{"compound": "LaRh2Al10", "space_group": "No. 63", "method": "r²SCAN", "optical dielectric constant (real part, 633 nm)": -0.42, "ε_2 at 633 nm": 34}
{"compound": "potassium pyrosulfate", "space_group": "No. 15", "method": "r²SCAN", "shear elastic modulus [GPa]": 12.6, "E-modulus [GPa]": 32.7, "Poisson coefficient": 0.30, "crystallographic density D_x [g/cc]": 2.58, "bulk modulus (K) [GPa]": 25.5, "Ranganathan–Ostoja-Starzewski anisotropy index": 1.8, "experiment": "density = 2.512 g/cm³ (monoclinic)"}
{"compound": "LiCaPdF6", "space_group": "P42nm", "method": "r²SCAN", "size of the Ca NMR quadrupolar coupling C_Q [MHz]": 2.53, "highest zero-field quadrupole resonance frequency of the Ca nuclei [MHz]": 0.494}
{"compound": "VF4", "space_group": "P21/c", "system": "double counting: fixed, bands: pbesol, kelvin: 600", "method": "PBEsol+DMFT at 600 K with a fixed double counting", "DMFT magnetic-ion character of the band-edge states (lesser of the two edge values, 0 if there is no gap or a broad band defines it) [%]": 84}
{"compound": "LiPrGe", "space_group": "No. 189", "system": "electrons in the conduction band", "method": "HSE06", "Seebeck coefficient at 600 K and a carrier concentration of 1e+18 cm⁻³ [uV/K]": -40, "Seebeck coefficient at 600 K and a carrier concentration of 1e+19 cm⁻³ [uV/K]": -54, "Seebeck coefficient at 600 K and a carrier concentration of 1e+20 cm⁻³ [uV/K]": -76, "Seebeck coefficient at 600 K and a carrier concentration of 1e+21 cm⁻³ [uV/K]": -20}
{"compound": "TiNiPtAl", "space_group": "No. 216", "method": "r²SCAN", "electronic density of states N(E_F) with SO coupling [per eV per atom]": 0.78, "SOC-corrected cohesive energy [eV/atom]": 5.32}
{"compound": "Ba3Ir2O9", "space_group": "No. 167", "method": "r2SCAN and HSE06", "strongest infrared line wavenumber [cm^-1]": 688, "IR intensity of the most intense mode [km/mol]": 2360, "ΣI_IR [km/mol]": 8232, "highest polar LO phonon frequency [cm^-1]": 749}
{"compound": "Sc4V23PdGe24", "space_group": "No. 5", "method": "r²SCAN", "bulk modulus K [GPa]": 138}
{"compound": "Ba3Mo2O9", "space_group": "No. 167", "system": "electrons in the conduction band", "method": "HSE06 with spin–orbit coupling", "peak relaxation-time-normalized power factor at 300 K [×10¹⁰ W/(m K² s)]": 9.0, "peak relaxation-time-normalized power factor at 600 K [×10¹⁰ W/(m K² s)]": 8.3, "peak relaxation-time-normalized power factor at 900 K [×10¹⁰ W/(m K² s)]": 8.7}
{"compound": "aluminum niobate", "space_group": "No. 216", "method": "PBEsol", "frequency of the lowest Γ-point optical mode (negative values denote imaginary frequencies) [cm^-1]": 49.62, "ε_∞ (isotropic average)": 2.314, "static refractive index n(0) averaged over directions": 1.521, "optical birefringence (extraordinary minus ordinary)": 0.000}
{"compound": "Mg2ZnO3", "space_group": "No. 36", "method": "r²SCAN", "computed E_g [eV]": 3.18}
{"compound": "RbK2F3", "space_group": "Immm", "method": "r²SCAN", "highest zone-center phonon frequency of the computed cell [cm^-1]": 315.7}
{"compound": "CsRbLi2HfSe4", "space_group": "No. 3", "method": "HSE06", "computed E_g [eV]": 3.52}
{"compound": "cuprite (cuprous oxide)", "system": "(H_i–H_i) defect complex", "method": "HSE06", "(1+/0) thermodynamic transition level above the valence band edge [eV]": 0.24, "(1+/0) thermodynamic transition level below the conduction band edge [eV]": 1.79}
{"compound": "Pb2MgSi2O7", "space_group": "No. 113", "method": "HSE06", "CBM effective mass [m_0]": 0.39}
{"compound": "ZrCoRhAl", "space_group": "No. 216", "method": "r²SCAN", "electronic density of states at the Fermi level N(E_F) [per eV per atom]": 0.31}